Simulation summary

- D023 TlPd3: r²SCAN+SOC (remark: The undoped crystal's own electrons and holes change the coefficient by 10 μV/K or more up to 10²¹ per cm³ at 300 K, up to 10²¹ at 600 K and up to 10²¹ at 900 K, and the second set's often at heavier doping and lower temperature too. Those values, of which some even have their sign reversed, hang on the overlap, and on giving electrons and holes the same relaxation time) 300 K conductivity-to-relaxation-time ratio (undoped) 120 ×10¹⁸ per Ω m s, 600 K conductivity-to-relaxation-time ratio (undoped) 120 ×10¹⁸ per Ω m s, 900 K conductivity-to-relaxation-time ratio (undoped) 130 ×10¹⁸ per Ω m s
- rhombohedral thallium oxide (Tl2O) (R-3m): r²SCAN+SOC (remark: The undoped crystal's own electrons and holes change the coefficient by 10 μV/K or more up to 10¹⁸ per cm³ at 600 K and up to 10¹⁹ at 900 K, and the second set's often at heavier doping and lower temperature too. Those values, of which some even have their sign reversed, hang on the gap, and on giving electrons and holes the same relaxation time. r2SCAN usually makes a gap too narrow. HSE06 gives these bands a gap of 0.89 eV) intrinsic a-axis conductivity normalised by the relaxation time τ at 600 K 0.035 ×10¹⁸ per Ω m s, intrinsic a-axis conductivity normalised by the relaxation time τ at 900 K 0.59 ×10¹⁸ per Ω m s, intrinsic σ/τ along c at 600 K 0.026 ×10¹⁸ per Ω m s, intrinsic σ/τ along c at 900 K 0.44 ×10¹⁸ per Ω m s
- Ruddlesden-Popper Zr2Ba3S7 (I4/mmm): r²SCAN+SOC (remark: The undoped crystal's own electrons and holes change the coefficient by 10 μV/K or more up to 10¹⁸ per cm³ at 600 K and up to 10¹⁹ at 900 K, and the second set's often at heavier doping and lower temperature too. Those values, of which some even have their sign reversed, hang on the gap, and on giving electrons and holes the same relaxation time. r2SCAN usually makes a gap too narrow. HSE06 gives these bands a gap of 1.24 eV) intrinsic a-axis conductivity normalised by the relaxation time τ at 600 K 0.0074 ×10¹⁸ per Ω m s, intrinsic a-axis conductivity normalised by the relaxation time τ at 900 K 0.18 ×10¹⁸ per Ω m s, intrinsic σ/τ along c at 600 K 0.00077 ×10¹⁸ per Ω m s, intrinsic σ/τ along c at 900 K 0.012 ×10¹⁸ per Ω m s
- rhombohedral zirconium bromide (ZrBr) (R-3m): HSE06+SOC 300 K conductivity-to-relaxation-time ratio (undoped) 0.62 ×10¹⁸ per Ω m s, 600 K conductivity-to-relaxation-time ratio (undoped) 4.4 ×10¹⁸ per Ω m s, 900 K conductivity-to-relaxation-time ratio (undoped) 9.4 ×10¹⁸ per Ω m s
- NdTeCl (P4/nmm): r²SCAN+SOC (remark: The undoped crystal's own electrons and holes change the coefficient by 10 μV/K or more up to 10¹⁸ per cm³ at 600 K and up to 10¹⁹ at 900 K, and the second set's often at heavier doping and lower temperature too. Those values hang on the gap, and on giving electrons and holes the same relaxation time. r2SCAN usually makes a gap too narrow. In the DFT code and without spin-orbit coupling, HSE06 gives these bands a gap of 1.00 eV) intrinsic a-axis conductivity normalised by the relaxation time τ at 300 K 0.00037 ×10¹⁸ per Ω m s, intrinsic a-axis conductivity normalised by the relaxation time τ at 600 K 0.066 ×10¹⁸ per Ω m s, intrinsic a-axis conductivity normalised by the relaxation time τ at 900 K 0.48 ×10¹⁸ per Ω m s, intrinsic σ/τ along c at 300 K 8.2e-05 ×10¹⁸ per Ω m s, intrinsic σ/τ along c at 600 K 0.016 ×10¹⁸ per Ω m s, intrinsic σ/τ along c at 900 K 0.13 ×10¹⁸ per Ω m s
- GeP2S6 (R3): r²SCAN+SOC (remark: The undoped crystal's own electrons and holes change the coefficient by 10 μV/K or more up to 10¹⁸ per cm³ at 900 K, and the second set's often at heavier doping and lower temperature too. Those values hang on the gap, and on giving electrons and holes the same relaxation time. r2SCAN usually makes a gap too narrow. HSE06 gives these bands a gap of 1.79 eV) 600 K conductivity-to-relaxation-time ratio (undoped) 0.00013 ×10¹⁸ per Ω m s, 900 K conductivity-to-relaxation-time ratio (undoped) 0.011 ×10¹⁸ per Ω m s
- AgO (I41/a): r²SCAN+SOC (remark: The undoped crystal's own electrons and holes change the coefficient by 10 μV/K or more up to 10¹⁹ per cm³ at 300 K, up to 10²⁰ at 600 K and up to 10²¹ at 900 K, and the second set's often at heavier doping and lower temperature too. Those values, of which some even have their sign reversed, hang on the gap, and on giving electrons and holes the same relaxation time. r2SCAN usually makes a gap too narrow. HSE06 gives these bands a gap of 0.89 eV) intrinsic a-axis conductivity normalised by the relaxation time τ at 300 K 0.060 ×10¹⁸ per Ω m s, intrinsic a-axis conductivity normalised by the relaxation time τ at 600 K 1.5 ×10¹⁸ per Ω m s, intrinsic a-axis conductivity normalised by the relaxation time τ at 900 K 5.0 ×10¹⁸ per Ω m s, intrinsic σ/τ along c at 300 K 0.17 ×10¹⁸ per Ω m s, intrinsic σ/τ along c at 600 K 3.6 ×10¹⁸ per Ω m s, intrinsic σ/τ along c at 900 K 12 ×10¹⁸ per Ω m s
- hexagonal In2ZnS4 (P-3m1): HSE06+SOC 600 K conductivity-to-relaxation-time ratio (undoped) 0.00052 ×10¹⁸ per Ω m s, 900 K conductivity-to-relaxation-time ratio (undoped) 0.019 ×10¹⁸ per Ω m s
- monoclinic scandium telluride (Sc2Te3) (P21/m): HSE06+SOC conductivity-to-relaxation-time ratio (undoped, most conductive direction, 300 K) 4.6e-05 ×10¹⁸ per Ω m s, conductivity-to-relaxation-time ratio (undoped, most conductive direction, 600 K) 0.035 ×10¹⁸ per Ω m s, conductivity-to-relaxation-time ratio (undoped, most conductive direction, 900 K) 0.41 ×10¹⁸ per Ω m s, undoped electrical conductivity over relaxation time along the second principal axis at 300 K 4.5e-05 ×10¹⁸ per Ω m s, undoped electrical conductivity over relaxation time along the second principal axis at 600 K 0.035 ×10¹⁸ per Ω m s, undoped electrical conductivity over relaxation time along the second principal axis at 900 K 0.40 ×10¹⁸ per Ω m s
- Tl2PbZrS4 (C2/c): HSE06+SOC conductivity-to-relaxation-time ratio (undoped, most conductive direction, 600 K) 3.1e-05 ×10¹⁸ per Ω m s, conductivity-to-relaxation-time ratio (undoped, most conductive direction, 900 K) 0.0027 ×10¹⁸ per Ω m s, undoped electrical conductivity over relaxation time along the second principal axis at 600 K 2.1e-05 ×10¹⁸ per Ω m s, undoped electrical conductivity over relaxation time along the second principal axis at 900 K 0.0018 ×10¹⁸ per Ω m s, lowest principal conductivity over scattering time at 600 K without doping 1.9e-05 ×10¹⁸ per Ω m s, lowest principal conductivity over scattering time at 900 K without doping 0.0017 ×10¹⁸ per Ω m s
- orthorhombic sodium lithium silicide (NaLi3Si6) (Pnma): r²SCAN+SOC (remark: The undoped crystal's own electrons and holes change the coefficient by 10 μV/K or more up to 10¹⁸ per cm³ at 300 K, up to 10¹⁹ at 600 K and up to 10²⁰ at 900 K, and the second set's often at heavier doping and lower temperature too. Those values hang on the gap, and on giving electrons and holes the same relaxation time. r2SCAN usually makes a gap too narrow. HSE06 gives these bands a gap of 0.47 eV) intrinsic σ/τ along c at 300 K 0.016 ×10¹⁸ per Ω m s, intrinsic σ/τ along c at 600 K 0.55 ×10¹⁸ per Ω m s, intrinsic σ/τ along c at 900 K 2.1 ×10¹⁸ per Ω m s
- monoclinic Cd3Se2S (Cc): HSE06+SOC conductivity-to-relaxation-time ratio (undoped, most conductive direction, 900 K) 0.00026 ×10¹⁸ per Ω m s, undoped electrical conductivity over relaxation time along the second principal axis at 900 K 0.00025 ×10¹⁸ per Ω m s, lowest principal conductivity over scattering time at 900 K without doping 0.00025 ×10¹⁸ per Ω m s
- orthorhombic NbAu3Te2Se2 (Cmm2): HSE06+SOC intrinsic a-axis conductivity normalised by the relaxation time τ at 900 K 0.0010 ×10¹⁸ per Ω m s, undoped conductivity σ along lattice vector b divided by scattering time τ at 900 K 0.00078 ×10¹⁸ per Ω m s, intrinsic σ/τ along c at 900 K 0.00073 ×10¹⁸ per Ω m s
- tetragonal yttrium iridium boride (YIr4B4) (P42/n): r²SCAN+SOC (remark: The undoped crystal's own electrons and holes change the coefficient by 10 μV/K or more up to 10²¹ per cm³ at 300 K, up to 10²¹ at 600 K and up to 10²¹ at 900 K, and the second set's often at heavier doping and lower temperature too. Those values hang on the overlap, and on giving electrons and holes the same relaxation time. r2SCAN can close a real gap. HSE06 gives these bands no gap) 300 K conductivity-to-relaxation-time ratio (undoped) 100 ×10¹⁸ per Ω m s, 600 K conductivity-to-relaxation-time ratio (undoped) 98 ×10¹⁸ per Ω m s, 900 K conductivity-to-relaxation-time ratio (undoped) 97 ×10¹⁸ per Ω m s
- monoclinic gold sulfide (AuS) (C2/m): r²SCAN+SOC (remark: The undoped crystal's own electrons and holes change the coefficient by 10 μV/K or more up to 10¹⁸ per cm³ at 600 K and up to 10¹⁹ at 900 K, and the second set's often at heavier doping and lower temperature too. Those values, of which some even have their sign reversed, hang on the gap, and on giving electrons and holes the same relaxation time. r2SCAN usually makes a gap too narrow. HSE06 gives these bands a gap of 1.00 eV) 300 K conductivity-to-relaxation-time ratio (undoped) 7.1e-05 ×10¹⁸ per Ω m s, 600 K conductivity-to-relaxation-time ratio (undoped) 0.049 ×10¹⁸ per Ω m s, 900 K conductivity-to-relaxation-time ratio (undoped) 0.56 ×10¹⁸ per Ω m s
- tetragonal lithium bismuth palladium oxide (LiBiPd2O4) (P4/nmm): r²SCAN+SOC (remark: The undoped crystal's own electrons and holes change the coefficient by 10 μV/K or more up to 10¹⁸ per cm³ at 600 K and up to 10¹⁹ at 900 K, and the second set's often at heavier doping and lower temperature too. Those values, of which some even have their sign reversed, hang on the gap, and on giving electrons and holes the same relaxation time. r2SCAN usually makes a gap too narrow. HSE06 gives these bands a gap of 1.66 eV) intrinsic a-axis conductivity normalised by the relaxation time τ at 300 K 1.6e-05 ×10¹⁸ per Ω m s, intrinsic a-axis conductivity normalised by the relaxation time τ at 600 K 0.015 ×10¹⁸ per Ω m s, intrinsic a-axis conductivity normalised by the relaxation time τ at 900 K 0.18 ×10¹⁸ per Ω m s, intrinsic σ/τ along c at 300 K 1.8e-05 ×10¹⁸ per Ω m s, intrinsic σ/τ along c at 600 K 0.015 ×10¹⁸ per Ω m s, intrinsic σ/τ along c at 900 K 0.18 ×10¹⁸ per Ω m s
- monoclinic Rb3BAs2 (C2/c): r²SCAN+SOC conductivity-to-relaxation-time ratio (undoped, most conductive direction, 900 K) 0.00014 ×10¹⁸ per Ω m s, undoped electrical conductivity over relaxation time along the second principal axis at 900 K 9.3e-05 ×10¹⁸ per Ω m s, lowest principal conductivity over scattering time at 900 K without doping 5.9e-05 ×10¹⁸ per Ω m s
- WMo3Se8 (P-6m2): r²SCAN+SOC (remark: The undoped crystal's own electrons and holes change the coefficient by 10 μV/K or more up to 10¹⁸ per cm³ at 900 K, and the second set's often at heavier doping and lower temperature too. Those values hang on the gap, and on giving electrons and holes the same relaxation time. r2SCAN usually makes a gap too narrow) intrinsic a-axis conductivity normalised by the relaxation time τ at 600 K 0.00097 ×10¹⁸ per Ω m s, intrinsic a-axis conductivity normalised by the relaxation time τ at 900 K 0.040 ×10¹⁸ per Ω m s
- K2NaGaP2 (Ibam): r²SCAN+SOC intrinsic a-axis conductivity normalised by the relaxation time τ at 900 K 0.00016 ×10¹⁸ per Ω m s, undoped conductivity σ along lattice vector b divided by scattering time τ at 900 K 8.8e-05 ×10¹⁸ per Ω m s, intrinsic σ/τ along c at 900 K 0.00030 ×10¹⁸ per Ω m s
- Cu2BeSnS4 (I-42m): HSE06+SOC 600 K conductivity-to-relaxation-time ratio (undoped) 6.3e-05 ×10¹⁸ per Ω m s, 900 K conductivity-to-relaxation-time ratio (undoped) 0.0055 ×10¹⁸ per Ω m s
- orthorhombic rubidium copper vanadium sulfide (RbCu2VS4) (Ama2): r²SCAN+SOC (remark: The undoped crystal's own electrons and holes change the coefficient by 10 μV/K or more up to 10¹⁸ per cm³ at 900 K, and the second set's often at heavier doping and lower temperature too. Those values hang on the gap, and on giving electrons and holes the same relaxation time. r2SCAN usually makes a gap too narrow) 600 K conductivity-to-relaxation-time ratio (undoped) 5.9e-05 ×10¹⁸ per Ω m s, 900 K conductivity-to-relaxation-time ratio (undoped) 0.0061 ×10¹⁸ per Ω m s
- hexagonal strontium gallium nitride (Sr6GaN5) (P63/mcm): HSE06+SOC 900 K conductivity-to-relaxation-time ratio (undoped) 0.0080 ×10¹⁸ per Ω m s
- monoclinic ScYO2Te (P21/m): HSE06+SOC conductivity-to-relaxation-time ratio (undoped, most conductive direction, 900 K) 8.8e-05 ×10¹⁸ per Ω m s, undoped electrical conductivity over relaxation time along the second principal axis at 900 K 4.1e-05 ×10¹⁸ per Ω m s, lowest principal conductivity over scattering time at 900 K without doping 1.7e-05 ×10¹⁸ per Ω m s
- orthorhombic magnesium tantalum sulfide (MgTa2S4) (Imm2): HSE06+SOC intrinsic a-axis conductivity normalised by the relaxation time τ at 300 K 0.00013 ×10¹⁸ per Ω m s, intrinsic a-axis conductivity normalised by the relaxation time τ at 600 K 0.043 ×10¹⁸ per Ω m s, intrinsic a-axis conductivity normalised by the relaxation time τ at 900 K 0.40 ×10¹⁸ per Ω m s, undoped conductivity σ along lattice vector b divided by scattering time τ at 300 K 0.00023 ×10¹⁸ per Ω m s, undoped conductivity σ along lattice vector b divided by scattering time τ at 600 K 0.076 ×10¹⁸ per Ω m s, undoped conductivity σ along lattice vector b divided by scattering time τ at 900 K 0.68 ×10¹⁸ per Ω m s